{"compound": "Ag3Ga(PO4)2", "space_group": "C2/m", "method": "HSE06 hybrid DFT", "electronic permittivity": 3.48, "refractive index": 1.87, "birefringence": 0.041, "reflectance below the gap": 0.091, "electronic polarisability [Å³ per formula unit]": 17.9}
{"compound": "YAg2SbS4", "space_group": "P2/m", "method": "r2SCAN meta-GGA", "remark": "has imaginary modes", "electronic permittivity": 11.7, "refractive index": 3.42, "birefringence": 0.465, "reflectance below the gap": 0.300, "electronic polarisability [Å³ per formula unit]": 31.9, "highest polar longitudinal frequency [cm-1]": 275}
{"compound": "Sr2ScGaSe5", "space_group": "Cmc21", "method": "r²SCAN and r²SCAN+rVV10", "electronic permittivity": 6.36, "ionic permittivity": 7.78, "refractive index": 2.52, "birefringence": 0.134, "reflectance below the gap": 0.187, "electronic polarisability [Å³ per formula unit]": 35.2}
{"compound": "copper(I) tetrathiophosphate", "space_group": "Pmn2₁", "method": "HSE06 hybrid DFT", "electronic permittivity": 7.17, "refractive index": 2.68, "birefringence": 0.072, "reflectance below the gap": 0.208, "electronic polarisability [Å³ per formula unit]": 22.0}